Computed values

compound & space group & system & theory & remark & result \\
\hline
Sr3CoPtO6 & C2/c & - & r2SCAN+U & - & energy above the convex hull 0.0 meV per atom; mass density 6.80 g cm⁻³; E$_{form}$ (SOC) -2.266 eV per atom \\
Ag$_{5}$RbS$_{3}$ & P$\bar{6}$2c & - & DFT (r2SCAN) & - & E(VB) − E(VB−1) 0.00 eV \\
cubic indium monophosphide & F$\bar{4}$3m & complex of a missing P atom and Be at the In position & hybrid DFT (HSE06) & shallow levels aren't counted & most positive stable net charge 2 e; lowest charge at which the defect is stable 0 e \\
AlCdSbTe & R3m & - & r2SCAN+rVV10 and r2SCAN & - & largest squared electromechanical coupling factor for thickness-shear vibration 0.0 %; largest thin-film piezoelectric coefficient e$_{31}$,f 0.03 C m⁻²; maximum piezoelectric energy-harvesting figure of merit (FOM) 0 GPa \\